Task: estimate the r²SCAN result for lead zirconium oxide (PbZr3O8) (space group I-42m).
Answer: total spin moment 0.00 μB per formula unit

Task: estimate the r²SCAN+rVV10 result for Sb(BO3)(TeO3) (space group P21).
Answer: total spin moment 0.00 μB per formula unit

Task: estimate the r²SCANh result for Bi2PbK7B15O30 (space group R32).
Answer: total spin moment 0.00 μB per formula unit

Q: What does r²SCAN give for cadmium aluminum boride (Cd5Al3B4) (space group P-6m2)?
A: The total spin moment is 0.00 μB per formula unit.

Task: estimate the LDA result for MnFeCo2 intermetallic (space group Cmm2) (remark: another spin order may be lower).
Answer: total spin moment 7.02 μB per formula unit

Q: What does LAK give for FeCo7 intermetallic (space group Fm-3m)?
A: The total spin moment is 15.63 μB per formula unit.

Q: What does r²SCAN give for Ba2CuScO4 (space group P4/mmm)?
A: The total spin moment is 0.00 μB per formula unit.

Task: estimate the r²SCAN result for magnesium manganese nitride (Mg9Mn3N8) (space group R-3).
Answer: total spin moment 0.00 μB per formula unit